First-principles data

* O13 Rb3 U4 (space group Cmcm): r²SCAN+U unit cell volume 1256 Å³, number of formula units Z 4
* Ge1 Si7 Ti4 (space group C2): GGA-PBEsol cell volume (24 atoms) 336.1 Å³
* Al1 As3 Ga3 Sb1 (space group P3m1): LDA conventional cell volume (8 atoms) 192.0 Å³, volume per atom 24.00 Å³
* stannic selenide (SnSe2) (space group I-42d): r²SCAN unit cell volume (Z = 4) 389.9 Å³, volume per atom 32.49 Å³
* Co3 Ge2 (space group P-6m2): GGA-PBEsol volume of the conventional unit cell (5 atoms) 62.72 Å³
* Bi2 Ge1 Te4 (space group R-3m): rev-vdW-DF2 volume of the unit cell (hexagonal axes) 695.5 Å³, number of atoms in the cell 21
* Cd2Hg2Se3S (space group C2): MACE-MPA-0+D3(BJ) (machine-learned potential) cell volume V 453.6 Å³, number of atoms in the cell 16
* K2 S1 Te1 Tl1 (space group P21/m): r²SCAN+rVV10 unit cell volume (10 atoms) 330.7 Å³, volume per atom 33.07 Å³
* Ag1 Br1 Hg1 S1 (space group P2/m): r²SCAN volume of the unit cell (8 atoms) 210.9 Å³
* Nb1 Si4 Ta3 (space group Pmmm): GGA-PBEsol unit cell volume (8 atoms) 123.6 Å³, volume per atom 15.46 Å³
* L12 Fe3Ga: LDA cell volume (Z = 1) 45.08 Å³
* As1 La1 Se1 (space group Pnma): r²SCAN+rVV10 cell volume (24 atoms) 617.0 Å³
* As1 Ce1 Ni1 (space group P63/mmc): HSE unit cell volume (6 atoms) 118.8 Å³
* Cd2 Lu1 Mg1 (space group Fm-3m): r²SCAN conventional cell volume (16 atoms) 353.4 Å³
* PtCu3Al4 (space group P4/mmm): EAM (force field) (remark: doubtful: it relaxed to a cell whose proportions differ from the given one's by over 8%) unit-cell volume (Z = 1) 118.1 Å³
* Cd1 Co1 F4 (space group Cmmm): SevenNet-0 (machine-learned potential) cell volume V 168.5 Å³, number of formula units Z 2
* Br3 Cl3 Cs2 Sn2 (space group Pmm2): GGA-PBEsol conventional cell volume 359.2 Å³, number of formula units Z 1
* Si2 Ta1 Ti1 (space group Amm2): optB88-vdW unit cell volume 121.2 Å³, number of atoms in the cell 8
* 6R-tantalum disulphide (space group R3m): rev-vdW-DF2 unit cell volume (hexagonal axes) 342.3 Å³, number of atoms in the cell 18, volume per atom 19.02 Å³
* SrCaF4 (space group I41/amd): r²SCANh conventional cell volume 353.0 Å³, number of formula units Z 4
* Ca1 Pt2 Y1 (space group P4/mmm): r²SCAN volume of the unit cell (4 atoms) 84.58 Å³, volume per atom 21.14 Å³
* C20H13Br2P (space group P-1): HSE06+D3 unit-cell volume (Z = 2) 857.0 Å³
* pyrite-type tin(IV) oxide: rigid-ion Morse (force field) volume of the conventional unit cell (12 atoms) 133.3 Å³
* Ba1 F6 Fe1 Li1 (space group P312): r²SCAN+U unit cell volume 133.0 Å³, number of formula units Z 1, volume per atom 14.78 Å³
* B4 Ge1 (space group R-3m): r²SCAN conventional cell volume (hexagonal axes, 45 atoms) 436.5 Å³
* Al3 Co1 Rh2 (space group P-3m1): PET-OMAD-S (machine-learned potential) volume of the unit cell (Z = 1) 75.24 Å³
* Cd2 Hg2 S2 Se1 Te1 (space group Amm2): PET-OMat-S (machine-learned potential) unit cell volume 478.8 Å³, number of atoms in the cell 16
* dipotassium sulfate (K2SO4) (space group Pnma): r²SCAN cell volume (Z = 4) 429.8 Å³, volume per atom 15.35 Å³
* Hf1 Pt1 Se4 (space group P2/m): PBE+D3(BJ) volume of the unit cell 134.4 Å³, number of formula units Z 1
* W2CoRh (space group Pmm2): AM05 cell volume (Z = 1) 54.68 Å³
* Cs2 Li1 P1 S4 (space group Imm2): r²SCAN unit cell volume (16 atoms) 491.4 Å³
* monoclinic hafnium(IV) oxide (space group P21/c): SevenNet-l3i5 (machine-learned potential) cell volume 140.3 Å³, number of atoms in the cell 12, volume per atom 11.69 Å³